Calculated properties

r²SCAN+rVV10 run on C5H4BrClCuN [P21/c] finished: DOS effective mass m_d* of the conduction band = 11 m0, conduction band effective density of states N_c at room temperature = 9.4e+20 cm⁻³, spacing of the two lowest CBs = 0.00 eV, effective hole mass = 4.8 m0, hole DOS mass m_dh = 5.6 m0, effective density of states at the valence band edge at room temperature = 3.3e+20 cm⁻³
r²SCAN+U run on NaZnCrF6 [P-31c] finished: DOS effective mass m_d* of the conduction band = 23 m0, conduction band effective density of states N_c at room temperature = 2.7e+21 cm⁻³, energy of the next same-spin conduction band above the lowest conduction band = 0.00 eV, separation between E_c↑ and E_c↓ = 0.67 eV, effective hole mass = 28 m0, hole DOS mass m_dh = 22 m0
r²SCAN run on V4Rh5As5 [I-4] finished: DOS effective mass m_d* of the conduction band = 1.8 m0, conduction band effective density of states N_c at room temperature = 6.3e+19 cm⁻³, spacing of the two lowest CBs = 0.29 eV, effective hole mass = 2.0 m0, hole DOS mass m_dh = 4.9 m0, effective density of states at the valence band edge at room temperature = 2.8e+20 cm⁻³
r²SCAN+rVV10 run on C2H3N3O4SZn [P-1] finished: DOS effective mass m_d* of the conduction band = 10 m0, conduction band effective density of states N_c at room temperature = 8.3e+20 cm⁻³, spacing of the two lowest CBs = 0.01 eV, effective hole mass = 18 m0, hole DOS mass m_dh = 8.6 m0, effective density of states at the valence band edge at room temperature = 6.3e+20 cm⁻³